[r²SCAN] orthorhombic Ba1 Cs1 O4 P1 [Pnma, orthorhombic]: distance to the convex hull = 0.0 meV/atom, cohesive energy Ec = 5.35 eV atom⁻¹, ρ_calc = 4.98 g/cm3
[r2SCAN+rVV10] rhombohedral Ba1 Se2 Tl2 [R-3m, rhombohedral]: distance to the convex hull = 7 meV/atom, cohesive energy Ec = 3.68 eV atom⁻¹, ρ_calc = 7.02 g/cm3, formation energy with SOC = -1.170 eV atom⁻¹
[HSE06] trigonal Bi1 Fe1 O6 Sb1 [P-3, trigonal]: theoretical smallest valence-to-conduction band separation at the same k-point = 1.47 eV, bandgap calculated with spin–orbit coupling (SOC) = 1.10 eV
[r2SCAN+rVV10] Ba2MnGaTe5 [Cmc21]: Fermi-level density of states = 0.21 per eV per atom
[r²SCAN] orthorhombic Li1 Rb1 S3 Zr1 [Cmcm, orthorhombic]: formation energy = -1.7 eV atom⁻¹
[diffusion Monte Carlo on cohesion (with LDA's fixed nodes)] orthorhombic KHCO₂ [Cmcm, orthorhombic]: diffusion Monte Carlo cohesive energy = 4.64 eV atom⁻¹
[HSE06] MgZn3S2Se2 [Pmm2], on the lattice of CdZn3S2Se2: theoretical band gap = 2.7 eV
[r2SCAN+rVV10] Al(001) bonded to SrF₂(111) (remark: this method failed a lab check: a work of adhesion's change between two substrates): work of separation W_sep = 0.400 J/m^2, effective work of adhesion min(W_sep, 2γ_metal) = 0.398 J/m^2, angle of contact = 132 degrees
[r²SCAN] monoclinic Al2 La3 Pt4 [C2/m, monoclinic]: La 5d contribution to N(EF) in states per eV per La atom = 0.84, La 4f contribution to N(EF) in states per eV per La atom = 0.087, Pt 5d contribution to N(EF) in states per eV per Pt atom = 0.18, Al 3p contribution to N(EF) in states per eV per Al atom = 0.53
[r2SCAN+SOC] Zn3BeTe4 [P-43m], electrons: maximum S²σ/τ at 300 K = 14 ×10¹⁰ W/(m K² s), maximum S²σ/τ at 600 K = 54 ×10¹⁰ W/(m K² s), maximum S²σ/τ at 900 K = 110 ×10¹⁰ W/(m K² s)
[r2SCAN+rVV10 with HSE06 band edges] tetragonal Ga2 Se2 Te1 [I4₁md, tetragonal], praseodymium atom occupying a gallium lattice site (PrGa), in the growth that favours it most: midgap formation energy = 1.83 eV
[r²SCAN] α-Li₇VN₄: conduction-band effective mass parallel to the ab plane = 1.6 m_e, electron effective mass along the c axis = 3.0 m_e
[r2SCAN0] rhombohedral Mg15 O32 Pd1 Si8 [R-3m, rhombohedral] (remark: the magnetic order is undecided): highest magnetic moment on any atom = 1.36 μB, magnetization = 0.04 T
[r²SCAN] La contact to ZnSe(001): interface energy E_int = -4.47 J/m^2
[r2SCAN+rVV10 with HSE06 band edges] tetragonal Ga2 S4 Te1 [I4/m, tetragonal], sulfur vacancy (VS): no. of unpaired e⁻ (charge +2) = 0.00, no. of unpaired e⁻ (charge 0) = 0.00, no. of unpaired e⁻ (charge -1) = 1
[r²SCAN] tetragonal Ge2 P2 Sr1 [P4₂mc, tetragonal], at 600 K: lattice thermal conductivity = 0.82 W/(m K), κL (isotopically pure) = 0.82 W/(m K), κ_lat (grain size 100 nm) = 0.70 W/(m K), lattice thermal diffusivity αL = 0.48 mm²/s, volumetric heat capacity at constant volume = 1.71 MJ/(m³ K), heat-capacity-weighted anharmonic phonon linewidth as a percentage of frequency = 6.2
[r²SCAN] hexagonal B2 La1 Rh3 [P6/mmm, hexagonal]: Drude plasma frequency in the a direction = 3.4 eV, c-axis plasma frequency = 7.6 eV
[r²SCAN] tetragonal Cu2 Eu1 F2 S2 Sr1 [P4mm, tetragonal]: in-plane (ab) hole effective mass = 47 m_e
[r2SCAN with HSE06 band edges] orthorhombic C1 Ca4 N4 [Pnma, orthorhombic], silicon atom occupying a nitrogen lattice site (SiN), site 4c at 0.45 0.25 0.13 (remark: further charges may be stable): trap level Et − Ev (0/-1) = 0.65 eV, trap depth Ec − Et (0/-1) = 2.14 eV
[r2SCAN+SOC] half-Heusler LaPdBi, hole transport (remark: The undoped crystal's own electrons and holes change the coefficient by 10 μV/K or more up to 10¹⁸ per cm³ at 300 K, up to 10¹⁹ at 600 K and up to 10²⁰ at 900 K, and the second set's often at heavier doping and lower temperature too. Those values, of which some even have their sign reversed, hang on the gap, and on giving electrons and holes the same relaxation time. HSE06 gives these bands a gap of 0.24 eV): Seebeck coefficient (1e+18 cm⁻³ doping, 900 K) = -7 μV K⁻¹, Seebeck coefficient (1e+19 cm⁻³ doping, 900 K) = 17 μV K⁻¹, Seebeck coefficient (1e+20 cm⁻³ doping, 900 K) = 117 μV K⁻¹
[the study of adsorption in HSE06+D4 (starting from r2SCAN's structures)] (012)-oriented monoclinic Ni1 Pd3 Si4 surface [P2₁/m, monoclinic]: hydrogen adsorption energy E_ads at the HSE06-D4 level = -0.75 eV, CO adsorption energy (HSE06+D4) = -0.93 eV, HSE06-D4 adsorption energy of H relative to that of CO = 0.18 eV
[r²SCAN] ScFe2Ga [I4/mmm]: ρ_calc = 6.36 g/cm3, signed distance to the hull of all other phases (positive above) = 245 meV/atom, cohesive energy Ec = 4.15 eV atom⁻¹, Fermi-level density of states = 0.55 per eV per atom
[HSE06+SOC] SrIr2P2 [P3221]: undoped thermopower at 300 K with ∇T along a = -277 μV K⁻¹, undoped thermopower at 600 K with ∇T along a = -201 μV K⁻¹, undoped thermopower at 900 K with ∇T along a = -166 μV K⁻¹, intrinsic Seebeck coefficient along the c axis at 300 K = 76 μV K⁻¹, intrinsic Seebeck coefficient along the c axis at 600 K = 74 μV K⁻¹, intrinsic Seebeck coefficient along the c axis at 900 K = 44 μV K⁻¹
[r²SCAN] SmCo2In [Pmma]: cell volume per atom = 19 Å3/atom
[r2SCAN+rVV10] monoclinic Pb1 Rb2 Se4 Sn2 [C2/m, monoclinic]: b-axis hole mass mh,b = 0.20 m_e, hole band mass in a direction inclined at 7° to [100] = 1.2 m_e, hole effective mass at 7 degrees from the direction perpendicular to the ab plane = 8.3 m_e
[r²SCAN] monoclinic B6 F2 Li2 O9 [Cc, monoclinic]: conduction-band Fröhlich electron–phonon coupling constant = 2.59, polaron binding energy for electrons = 228 meV, e⁻ polaron eff. mass = 1.1 m_e, Fröhlich coupling constant α for holes = 9.78, effective LO phonon energy ħω_LO = 84 meV
[r²SCAN] ordered Hf₀.₅Zr₀.₅O₂ [Pc, monoclinic], magnesium-hydrogen pair (Mg_Hf–Hᵢ), an ordered alloy (remark: the host may rearrange around Mg_Hf–H_i(+1)): metastable trap level Et − Ev (+1/0) = 0.25 eV
[HSE06] tetragonal Ge1 Ni1 Pd1 [P4/nmm, tetragonal], +1.5% biaxial strain in the (110) plane, other dimensions held: lowest optical phonon frequency at Γ (imaginary shown as negative) = 98.30 1/cm
[r²SCAN] cubic Mg1 O1 Sc3 [Pm-3m, cubic], neutral oxygen vacancy (VO), O-rich: energy of formation = 7.1 eV
[r2SCAN+rVV10] Y2BiS [R-3m]: rigidity modulus = 47.0 GPa, Young's modulus (Y) = 117 GPa, Poisson's ratio ν = 0.24, ρ_calc = 6.76 g/cm3, bulk modulus −V(∂P/∂V) = 76.2 GPa, universal anisotropy = 1.0
[r2SCAN+rVV10] C12H11Br4NO2 [P21]: formation energy = 0.0 eV atom⁻¹
[r²SCAN] trigonal Nb1 S6 Ta5 [P-31m, trigonal]: ρ_calc = 10.74 g/cm3, mean distance to the closest neighbouring atom = 2.512 Å, cell parameter a = 5.640 Å, lattice parameter c = 6.681 Å, average distance from Nb to its 6 nearest neighbors = 2.524 Å, average distance from Ta to its 6 nearest neighbors = 2.513 Å